compound & symmetry & case & theory & result \\
\hline
Ba3CaMo2O9 & C2 & absolute temperature 300 K & r2SCAN+U & phonon thermal conductivity along the a axis 2.4 W/(m K); lattice thermal conductivity κ_l in the b direction 2.7 W/(m K); lattice thermal conductivity along the c axis 2.2 W/(m K) \\
Sr4MgSi2N6 & Fddd & at 300 K & r2SCAN & κ_L 3.9 W/(m K); lattice thermal conductivity κ_l in the absence of isotopic disorder 4.0 W/(m K); κ_ph with boundary scattering for 100 nm grains 3.3 W/(m K); lattice thermal diffusivity (D_lat) 1.9 mm²/s; isochoric heat capacity per unit volume 2.02 MJ/(m³ K); heat-capacity-weighted anharmonic phonon linewidth as a percentage of frequency 1.8 \\